We ran r2SCAN meta-GGA on the 189Os Mössbauer spectrum of Sr3OsN3 (space group #176) and found that its Os isomer shift relative to a ¹⁸⁹Ir source is -2.18 mm/s.